* Pd3Al [Pm-3m]: hybrid DFT (HSE06) lowest zone-center optical phonon frequency (negative if imaginary) 119.3 cm^-1
* CaMg2H6 [P4/mmm]: DFT (r2SCAN) lowest zone-center optical phonon frequency (negative if imaginary) 155.2 cm^-1, mean electronic dielectric constant ε_∞ 3.527, directionally averaged long-wavelength refractive index 1.878, birefringence (n_e − n_o) -0.115
* Ga2AlNP2 [I-4m2, #119], uniaxially strained by -1.5% along [001]: DFT (PBEsol) lowest zone-center optical phonon frequency (negative if imaginary) 104.9 cm^-1, average lattice thermal conductivity at 300 K 23.28 W/(m K), lattice contribution to the thermal conductivity normal to the c axis at 300 K 25.91 W/(m K), κ_l,avg (300 K, no isotope scattering) 23.70 W/(m K)
* Ta2MoMn [Fm-3m, #225]: DFT (PBEsol) lowest zone-center optical phonon frequency (negative if imaginary) 168.1 cm^-1
* In3GaTeS3 [Pm], +1% biaxial strain in the (001) plane: DFT (PBEsol) lowest zone-center optical phonon frequency (negative if imaginary) 39.13 cm^-1
* NbAg4 [I4/m, #87], lattice parameters set to NbPd4 values: DFT (PBEsol) lowest zone-center optical phonon frequency (negative if imaginary) 145.8 cm^-1
* CaSc2Ru [P4/mmm, #123]: hybrid DFT (HSE06) lowest zone-center optical phonon frequency (negative if imaginary) 83.83 cm^-1
* InAl3P3Bi [P3m1, #156], at 3 gigapascals: DFT (r2SCAN) lowest zone-center optical phonon frequency (negative if imaginary) 37.46 cm^-1
* SrZrAu2 [P4/mmm, #123]: DFT (PBEsol) lowest zone-center optical phonon frequency (negative if imaginary) 64.14 cm^-1
* Ti2RhPtGa2 [P-6m2], +2.4% biaxial strain in the (0001) plane: DFT (PBEsol) lowest zone-center optical phonon frequency (negative if imaginary) 63.24 cm^-1
* Sn2Ge5C [R3m, #160]: DFT (r2SCAN) lowest zone-center optical phonon frequency (negative if imaginary) 27.48 cm^-1
* YFe2Ga2C [P4/mmm, #123], under biaxial strain of -3% in the (001) plane: SOGGA lowest zone-center optical phonon frequency (negative if imaginary) 129.7 cm^-1
* MnRuIrGe [F-43m]: PET-OMat-S (machine-learned potential) lowest zone-center optical phonon frequency (negative if imaginary) 156.8 cm^-1
* ZnLaAg2 [R-3m, #166]: PET-OMAD-S (machine-learned potential) lowest zone-center optical phonon frequency (negative if imaginary) 50.31 cm^-1
* ScRuNiIn [F-43m, #216]: MACE-MPA-0 (machine-learned potential) lowest zone-center optical phonon frequency (negative if imaginary) 156.5 cm^-1
* Hf4LiCu [Cmmm, #65]: hybrid DFT (HSE06) lowest zone-center optical phonon frequency (negative if imaginary) 107.5 cm^-1
* Cd2HgS2Se [Imm2, #44]: Stillinger-Weber (force field) lowest zone-center optical phonon frequency (negative if imaginary) 77.46 cm^-1
* MoRuNi2 [Pmm2]: DFT (PBEsol) lowest zone-center optical phonon frequency (negative if imaginary) 124.2 cm^-1, λ_ep 0.448, electron mean free path (EMFP) at 300 K 4.021 nm
* AlPO4 [F-43m, #216], lattice parameters set to AlVO4 values: BLYP lowest zone-center optical phonon frequency (negative if imaginary) 185.9 cm^-1
* Sr2NiPtO6 [P-3m1, #164]: CHGNet 0.3.0+D3(BJ) (machine-learned potential) lowest zone-center optical phonon frequency (negative if imaginary) -31.79 cm^-1
* In6N3PAs2 [P31m, #157]: PET-OMAD-S (machine-learned potential) lowest zone-center optical phonon frequency (negative if imaginary) 55.06 cm^-1
* scheelite-type LuVO4 [I41/a, #88], under biaxial strain of +2.4% in the (110) plane: DFT (PBEsol) lowest zone-center optical phonon frequency (negative if imaginary) 98.95 cm^-1, mean electronic dielectric constant ε_∞ 5.261, directionally averaged long-wavelength refractive index 2.294
* LaCa4Mg [P4/mmm]: DFT (PBEsol) lowest zone-center optical phonon frequency (negative if imaginary) 46.54 cm^-1, ρ_ph(300 K) in the ab plane 57.58 uOhm cm, c-axis resistivity due to electron-phonon scattering at 300 K 166.6 uOhm cm, λ_ep 0.641, electron mean free path (EMFP) at 300 K 3.130 nm
* SrZrP2O8 [P-3]: DFT (PBEsol) lowest zone-center optical phonon frequency (negative if imaginary) -57.20 cm^-1, mean electronic dielectric constant ε_∞ 3.208, directionally averaged long-wavelength refractive index 1.791, birefringence (n_e − n_o) -0.006
* Be2CuScTe4 [I-42m]: DFT (r2SCAN) lowest zone-center optical phonon frequency (negative if imaginary) 69.70 cm^-1, mean electronic dielectric constant ε_∞ 8.285, directionally averaged long-wavelength refractive index 2.878
* LiTiNO [P-6m2, #187]: MACE-MPA-0 (machine-learned potential) lowest zone-center optical phonon frequency (negative if imaginary) -195.3 cm^-1
* PtNi3 [R-3m, #166], sheared by +3% between the [1-100] and [0001] axes: DFT (r2SCAN) lowest zone-center optical phonon frequency (negative if imaginary) 77.21 cm^-1
* stannite-type Cu2CdGeTe4, uniaxially strained by +1.6% along [001]: DFT (r2SCAN) lowest zone-center optical phonon frequency (negative if imaginary) 44.63 cm^-1
* AlBr2I [P-1, #2]: r²SCAN+D3(BJ) lowest zone-center optical phonon frequency (negative if imaginary) 24.20 cm^-1
* ordered Rb0.5K2.5P [P3m1, #156]: PET-OMAD-S (machine-learned potential) lowest zone-center optical phonon frequency (negative if imaginary) 35.18 cm^-1
* MgCd2ZnO4 [Amm2, #38]: DFT (PBEsol) lowest zone-center optical phonon frequency (negative if imaginary) 53.53 cm^-1, average lattice thermal conductivity at 300 K 14.59 W/(m K), κ_l,avg (300 K, no isotope scattering) 15.30 W/(m K)
* Heusler MnCo2Ge: MACE-MPA-0 (machine-learned potential) lowest zone-center optical phonon frequency (negative if imaginary) 207.7 cm^-1